First-principles data

With r²SCAN, we obtain for Al4 Cu1 Ni3 in No. 123 a formation energy of -0.57 eV/atom.

Calculations on Al2 Ba1 Hf1 O6 in No. 123 with r²SCAN yield a formation energy of -3.19 eV/atom.

Calculations on molybdenum sulfide selenide in No. 164 with r2SCAN+rVV10 yield a formation energy of -0.86 eV/atom.

Calculations on Al3 In4 N2 Sb5 in No. 160 with r²SCAN yield a formation energy of 0.05 eV/atom.